Simulation summary

Hf3MoN6 (Pnma) | r2SCAN meta-GGA | total moment μ_tot 0.00 μB per formula unit
hexagonal NaSnN (P6_3mc) | r2SCAN+rVV10 | total moment μ_tot 0.00 μB per formula unit
cubic MgPt (Pm-3m) | DFT (PBE) | total moment μ_tot 0.00 μB per formula unit
Mn2ReCSn (P4/mmm) | DFT (PBEsol) (remark: another spin order may be lower) | total moment μ_tot 2.63 μB per formula unit
CuGaO2 (P3m1) | DFT (PBE) | total moment μ_tot 0.19 μB per formula unit
tetragonal KUO3F (I4mm) | r2SCAN+rVV10 | total moment μ_tot 0.00 μB per formula unit
GdO2 (C2/m) | rMS-RPBEl (remark: other calculations of this phase find no net moment) | total moment μ_tot 7.00 μB per formula unit
trigonal TaNbCo4 (P-3m1) | rMGGAC (remark: another spin order may be lower) | total moment μ_tot 7.97 μB per formula unit
monoclinic Na3CrMo2O6 (C2/m) | r2SCAN+SOC (remark: not the ground state) | total moment μ_tot 3.00 μB per formula unit
rhombohedral VP2Se6 (R3) | r2SCAN+rVV10 | total moment μ_tot 0.00 μB per formula unit
hexagonal Co2Cu2InGa (P-6m2) | AM05 (remark: another spin order may be lower) | total moment μ_tot 1.99 μB per formula unit
Zn2MnCr3O8 (P2/c) | r2SCANh | total moment μ_tot 0.00 μB per formula unit
cubic NbTc2Sb (Fm-3m) | r2SCAN meta-GGA | total moment μ_tot 0.00 μB per formula unit
hexagonal Mn5Ge3 (P6_3/mcm) | r2SCAN meta-GGA | total moment μ_tot 15.35 μB per formula unit
Ta5Nb5Mo2 (C2/m) | r2SCAN meta-GGA | total moment μ_tot 0.00 μB per formula unit
monoclinic K2ZrSnS4 (P2/c) | r2SCAN+rVV10 | total moment μ_tot 0.00 μB per formula unit